DFT results

## HfCu4Al8 (space group I4/mmm)
r2SCAN results
density of states at the Fermi level with spin-orbit coupling: 0.27 per eV per atom
atomization energy per atom with SOC: 4.12 eV per atom

## Pu2LaH8 (space group Immm)
r2SCAN results
density of states at the Fermi level with spin-orbit coupling: 0.39 per eV per atom

## Fe5Ta4Sc (space group P4/mmm)
r2SCAN results
density of states at the Fermi level with spin-orbit coupling: 0.69 per eV per atom
atomization energy per atom with SOC: 5.76 eV per atom

## VNi2Te3 (space group P2_1/m)
r2SCAN+rVV10 results
density of states at the Fermi level with spin-orbit coupling: 0.42 per eV per atom

## SnAu3Sr2 (space group Imm2)
r2SCAN results
density of states at the Fermi level with spin-orbit coupling: 0.52 per eV per atom

## Rh3ZrHf2 (space group P-3m1)
r2SCAN results
density of states at the Fermi level with spin-orbit coupling: 0.76 per eV per atom
atomization energy per atom with SOC: 6.43 eV per atom

## Zr4C2TeSe (space group P-6m2)
r2SCAN results
density of states at the Fermi level with spin-orbit coupling: 0.20 per eV per atom

## ZnPt4Rh5 (space group Pmmm)
r2SCAN results
density of states at the Fermi level with spin-orbit coupling: 1.39 per eV per atom
atomization energy per atom with SOC: 4.92 eV per atom

## Mo6AgTe6 (space group C2/m)
r2SCAN+rVV10 results
density of states at the Fermi level with spin-orbit coupling: 0.29 per eV per atom

## Ga8Zn2Pt (space group C2/m)
r2SCAN results
density of states at the Fermi level with spin-orbit coupling: 0.27 per eV per atom

## GaAu2Mg (space group P6_3/mmc)
r2SCAN results
density of states at the Fermi level with spin-orbit coupling: 0.22 per eV per atom

## AlIr2Mg (space group Fm-3m)
r2SCAN results
density of states at the Fermi level with spin-orbit coupling: 0.28 per eV per atom
atomization energy per atom with SOC: 5.25 eV per atom

## U20Si16C3 (space group P6/mmm)
r2SCAN results
density of states at the Fermi level with spin-orbit coupling: 1.22 per eV per atom

## Ti4SbPN2 (space group P-6m2)
r2SCAN results
density of states at the Fermi level with spin-orbit coupling: 0.64 per eV per atom

## AuNb2Hf (space group P4mm)
r2SCAN results
density of states at the Fermi level with spin-orbit coupling: 0.86 per eV per atom

## Pd2Ni3W (space group Cmmm)
r2SCAN results
density of states at the Fermi level with spin-orbit coupling: 0.56 per eV per atom

## Pt2MgCaP2 (space group Pmc2_1)
r2SCAN results
density of states at the Fermi level with spin-orbit coupling: 0.17 per eV per atom
atomization energy per atom with SOC: 4.54 eV per atom

## Ta4GeC2As (space group P-6m2)
r2SCAN results
density of states at the Fermi level with spin-orbit coupling: 0.23 per eV per atom

## Pt2MgScLa (space group I-4m2)
r2SCAN results
density of states at the Fermi level with spin-orbit coupling: 0.68 per eV per atom
atomization energy per atom with SOC: 5.01 eV per atom

## YbNiC2 (space group Amm2)
r2SCAN results
density of states at the Fermi level with spin-orbit coupling: 1.49 per eV per atom

## La2PtCuZn4 (space group Amm2)
r2SCAN results
density of states at the Fermi level with spin-orbit coupling: 0.42 per eV per atom
atomization energy per atom with SOC: 3.37 eV per atom

## Cu3IrNi12 (space group P4/mmm)
r2SCAN results
density of states at the Fermi level with spin-orbit coupling: 0.82 per eV per atom
atomization energy per atom with SOC: 4.52 eV per atom

## AuPdLaCa (space group F-43m)
r2SCAN results
density of states at the Fermi level with spin-orbit coupling: 0.58 per eV per atom

## Tl2Po3 (space group C2/c)
r2SCAN+rVV10 results
density of states at the Fermi level with spin-orbit coupling: 0.02 per eV per atom

## Sn4Pd3MgLa2 (space group P-4m2)
r2SCAN results
density of states at the Fermi level with spin-orbit coupling: 0.40 per eV per atom

## Pt3Cu4Zn (space group Immm)
r2SCAN results
density of states at the Fermi level with spin-orbit coupling: 0.31 per eV per atom
atomization energy per atom with SOC: 4.31 eV per atom

## Sn3AuP (space group P2_1/m)
r2SCAN+rVV10 results
density of states at the Fermi level with spin-orbit coupling: 0.29 per eV per atom

## RbBi4S6 (space group Cmcm)
r2SCAN+rVV10 results
density of states at the Fermi level with spin-orbit coupling: 0.15 per eV per atom

## Ir4Ru4Fe (space group I4/mmm)
r2SCAN results
density of states at the Fermi level with spin-orbit coupling: 0.94 per eV per atom
atomization energy per atom with SOC: 6.08 eV per atom

## Bi2CuPd9 (space group P4/mmm)
r2SCAN results
density of states at the Fermi level with spin-orbit coupling: 0.69 per eV per atom

## Zr3HfN (space group Pmn2_1)
r2SCAN results
density of states at the Fermi level with spin-orbit coupling: 0.60 per eV per atom
atomization energy per atom with SOC: 6.34 eV per atom

## Pt8NiCo2 (space group C2/m)
r2SCAN results
density of states at the Fermi level with spin-orbit coupling: 0.92 per eV per atom
atomization energy per atom with SOC: 5.09 eV per atom